Calculated properties

Zr6SiBi2 (P-62m) / r2SCAN meta-GGA / energy above the convex hull 0.0 meV per atom / E_coh 5.43 eV atom⁻¹ / density of states at the Fermi energy 0.35 per eV per atom / bare Sommerfeld coefficient 7.38 mJ/(mol K²) / density 8.14 g/cc / formation enthalpy with spin-orbit coupling -0.586 eV atom⁻¹